Calculations on KBaBi (Pnma, #62) with optB88-vdW yield a calculated energy gap of 0.4 eV.
Calculations on CrAu<sub>5</sub> (Amm2, #38) with r²SCAN yield a calculated energy gap of 0.0 eV.
With vdW-DF-cx, we obtain for In5GaAsPSb4 (Cm) (-0.5% uniaxial strain along [100]) a calculated energy gap of 0.0 eV.
With HSE, we obtain for Cs<sub>2</sub>Te (Pnma, #62) a calculated energy gap of 2.6 eV. In experiments on it, the band gap is 3.2 eV (p-type).